Formula	Space group	Functional	Result
Sc2W2C3	C2/m, No. 12	r²SCAN	unit cell volume 181.2 Å³; number of formula units Z 2; volume per atom 12.94 Å³
U3Ni2P4	C2/m	r²SCAN	conventional cell volume 321.8 Å³; number of formula units Z 2
Hg5Se4Te	R3m, No. 160	r2SCAN-L	volume of the conventional unit cell (hexagonal axes) 949.5 Å³; number of formula units Z 3
Mg2Rh5AgB2	P4/mbm, No. 127	r²SCAN	cell volume 266.2 Å³; number of atoms in the cell 20
Re3Ru5	P-6m2, No. 187	PET-OMAD-S (machine-learned potential)	unit-cell volume 110.2 Å³; number of atoms in the cell 8
2H-WSe2	-	PET-OMat-S+D3(BJ) (machine-learned potential)	volume of the conventional unit cell (6 atoms) 120.0 Å³
NaLiCu2O4	P-1	r²SCAN	cell volume V 82.88 Å³; number of formula units Z 1
K2TeO3	P21/c	r2SCAN+rVV10	unit cell volume 450.5 Å³; number of atoms in the cell 24
ordered BaGa2Te2.5Se1.5	Pm, No. 6	r²SCAN	cell volume V 470.5 Å³; number of atoms in the cell 14
E-phase TiNiSi	-	PET-OMAD-S (machine-learned potential)	conventional cell volume 153.7 Å³; number of atoms in the cell 12
Rb2NpI5Cl	I4mm, No. 107	r2SCAN+U	volume of the conventional unit cell (18 atoms) 809.6 Å³
MnCoTiSi2	I-4m2, No. 119	SOGGA	unit-cell volume 128.3 Å³; number of atoms in the cell 10
Nb2CSi	Pmc21, No. 26	PET-OMAD-S (machine-learned potential)	unit cell volume (Z = 2) 110.0 Å³
HfMoSi4	P4/mmm	PET-MAD-S 1.6 (machine-learned potential)	cell volume V (6 atoms) 87.22 Å³
InNi2Sn	P4/mmm, No. 123	GGA-PBEsol	unit-cell volume 60.55 Å³; number of formula units Z 1
Ca3SbBrCl2	P4/mmm, No. 123	PET-OMAD-S (machine-learned potential)	unit-cell volume 208.8 Å³; number of formula units Z 1